Computed values

We ran r²SCAN on Ca2Ni6SiP (space group R-3m) and found that its real permittivity ε′ at 633 nm is -7.0 and its ε″(633 nm) is 18. We ran r²SCAN on SrPt2Au4 (space group I4/mmm) and found that its real permittivity ε′ at 633 nm is -4.1 and its ε″(633 nm) is 18. When V11Pt (space group Immm) is calculated with r²SCAN, the real permittivity ε′ at 633 nm is -3.1 and the ε″(633 nm) is 25. We ran r2SCAN+rVV10 on Ba10Bi4O3 (space group I4/mmm) and found that its real permittivity ε′ at 633 nm is 9.3 and its ε″(633 nm) is 3.5.